Simulation summary

Within r²SCAN, LaCuAl [C2/m, #12] is found to have an ε′(633 nm) of -3.1 and an imaginary part of the dielectric function at 633 nm of 19.
Within r²SCAN, Y3Ni3Si [C2/m, #12] is found to have an ε′(633 nm) of -3.1 and an imaginary part of the dielectric function at 633 nm of 18.